Computed values

crystal  symmetry  theory  unit cell volume (Z = 4) [Å³]
ScTi3Si2  Fmm2  PET-OMat-S (machine-learned potential)  397.9